formula	space group	case	theory	chemical isomer shift of antimony with respect to InSb [mm/s]	e²qQ for Sb [mm/s]	V_zz(Sb) [×10²¹ V/m²]	asymmetry parameter of the electric field gradient at Sb
Fr4CuSb2Cl12	C2/m	121Sb Mössbauer spectrum	r²SCAN+rVV10	-7.91	3.15	-7.19	0.38
Nb2Ru5B2Sb	#127	Sb-121 Mossbauer data	r2SCAN	3.81	-6.47	14.7	0.00
LaRu2Sb2	I4/mmm	121Sb Mössbauer spectrum	r2SCAN	1.97	-7.12	16.2	0.00
CaRh2Sb2	#12	Sb-121 Mossbauer data	r2SCAN	1.01	-10.39	23.7	0.15
HfPt6Sb	P4/mmm	121Sb Mössbauer spectrum	r2SCAN	0.93	-2.16	4.92	0.00
Sr2CdBiSb	#36	Sb-121 Mossbauer data	r²SCAN+rVV10	1.00	-7.35	16.8	0.77
Sn2Sb2Te5	P-3m1	121Sb Mössbauer spectrum	r²SCAN+rVV10	-5.86	-0.56	1.27	0.00
Ti5SbP2	I4/mcm	121Sb Mössbauer spectrum	r2SCAN	2.54	-3.08	7.02	0.00
Sr2CdSbP	#36	Sb-121 Mossbauer data	r²SCAN+rVV10	1.09	9.56	-21.8	0.70
Ti2VSb	#40	Sb-121 Mossbauer data	r2SCAN	3.10	-1.21	2.76	0.63
La6In2Sb	#189	Sb-121 Mossbauer data	r2SCAN	1.39	2.10	-4.79	0.00
Bi2SbS4Br	#12	Sb-121 Mossbauer data	r²SCAN+rVV10	-8.60	0.41	0.94	0.98
Ti6VSb2	#189	Sb-121 Mossbauer data	r2SCAN	2.02	-2.55	5.83	0.00
Y6IrSb2	P-62m	121Sb Mössbauer spectrum	r²SCAN+rVV10	1.76	1.00	-2.28	0.00
Ti5NiSb2	#140	Sb-121 Mossbauer data	r2SCAN	2.19	-5.56	12.7	0.82
CuSbOS	#129	Sb-121 Mossbauer data	r2SCAN	-8.54	3.51	-8.00	0.00